Computed values

1. orthorhombic rubidium barium fluoride (RbBaF3) (Pnma): DFT (r2SCAN) unit-cell volume (Z = 4) 458.6 Å³
2. tetragonal Ti-V-Mn-Fe compound TiVMnFe (P4mm): DFT-PBEsol unit-cell volume (Z = 1) 48.02 Å³
3. trigonal Al3 As1 P2 (P3m1): DFT-PBE unit-cell volume (6 atoms) 130.7 Å³, volume per atom 21.78 Å³
4. tetragonal S2 Se1 Ta5 (P4/nmm): r2SCAN+D4 unit-cell volume (16 atoms) 288.8 Å³